First-principles data

Sn4SSe7 (Cm, no. 8)
functional: r2SCAN+D3(BJ)
unit-cell volume (24 atoms): 622.2 Å³

SnMgO2 (P4mm)
functional: PBE+D3(BJ)
cell volume V: 68.37 Å³
number of formula units Z: 1

K3RbMgP2 (R3m, no. 160)
functional: DFT (PBEsol)
volume of the conventional unit cell (hexagonal axes, 21 atoms): 771.7 Å³
volume per atom: 36.75 Å³

LiNbO3-type MgTiO3 (R3c)
functional: optPBE-vdW
cell volume V (hexagonal axes): 315.0 Å³
number of formula units Z: 6

ScW2Ge (P-1)
functional: DFT (r2SCAN)
unit cell volume: 1397 Å³
number of atoms in the cell: 80

InGaB2N4 (R3m, no. 160)
functional: PET-OMAD-S (machine-learned potential)
unit-cell volume (hexagonal axes): 226.3 Å³
number of formula units Z: 3
volume per atom: 9.428 Å³

PtNiF2 (R-3m, no. 166)
functional: PET-OMat-S (machine-learned potential)
volume of the conventional unit cell (hexagonal axes, Z = 3): 195.6 Å³

CsSrTlCl6 (P312)
functional: r2SCAN+D4
unit cell volume (Z = 1): 335.9 Å³

MnCmSe3 (Cmcm)
functional: DFT (r2SCAN)
volume of the conventional unit cell: 452.6 Å³
number of atoms in the cell: 20

ScMgAu2Zn2 (P-3m1, no. 164)
functional: DFT (r2SCAN)
unit cell volume: 105.1 Å³
number of atoms in the cell: 6

VMoSi4 (P2, no. 3)
functional: DFT (PBE)
cell volume (18 atoms): 237.2 Å³

Kr (P63/mmc)
functional: r2SCAN+D3(BJ)
unit cell volume (2 atoms): 92.64 Å³